Calculated properties

| Formula | Symmetry | Theory | Remark | Result |
|---|---|---|---|---|
| Au8InZn2 | C2/m | PBEsol | - | unit cell volume (22 atoms) 369.4 Å³ |
| CuSScSe | P3m1 | PET-OMat-S+D3(BJ) (machine-learned potential) | - | unit cell volume 76.71 Å³; number of atoms in the cell 4 |
| shandite-type Co3S2Sn2 | - | BEEF-vdW | - | unit cell volume (hexagonal axes, Z = 3) 337.5 Å³; volume per atom 16.07 Å³ |
| Cd3HgTe4 | I-42m | r2SCAN+rVV10 | - | unit cell volume 554.9 Å³; number of atoms in the cell 16 |
| CrWCo10 | Cm | r2SCAN | doubtful | unit cell volume 268.9 Å³; number of formula units Z 2; volume per atom 11.20 Å³ |
| Au5Ca3 | P-62m | PBE | - | unit cell volume 187.6 Å³; number of atoms in the cell 8 |
| AgF6Se | Fm-3m | r2SCAN | - | unit cell volume 569.6 Å³; number of atoms in the cell 32; volume per atom 17.80 Å³ |
| Li2MgSb2Zn | P-4m2 | HSE06 | - | unit cell volume (6 atoms) 137.2 Å³ |
| (AsF3)(BF3) | P-1 | r2SCAN+rVV10 | - | unit cell volume (Z = 2) 232.3 Å³ |
| HfO4Si | P6_3mc | MACE-MPA-0 (machine-learned potential) | - | unit cell volume 281.1 Å³; number of atoms in the cell 12; volume per atom 23.42 Å³ |
| Co6Ge2HfNbTa2 | P3m1 | MACE-MPA-0 (machine-learned potential) | - | unit cell volume (12 atoms) 160.5 Å³ |
| SrScGa2 | P4/mmm | r2SCAN | - | unit cell volume (4 atoms) 93.24 Å³ |